First-principles data

According to r2SCAN, MnPtSi (space group Pnma) has a crystal density of 10.63 g/cm^3, an energy above the lowest-energy combination of other phases of -65 meV/atom, a cohesive energy of the solid of 5.19 eV atom⁻¹ and a D(EF) of 0.40 per eV per atom. According to PET-OMAD-S (machine-learned potential), hexagonal close-packed lutetium (+1% uniaxial deformation along [0001]) (remark: without LO-TO splitting) has a maximum zone-center phonon frequency (no LO-TO splitting) of 108 cm-1. According to PBE+U, Ra3Fe4CrO12 (space group #5) has a crystal density of 5.41 g/cm^3. According to r2SCAN+rVV10, Pt3ZrTi2S12 (space group #162) has a crystal density of 5.40 g/cm^3 and a cohesive energy of the solid of 4.97 eV atom⁻¹.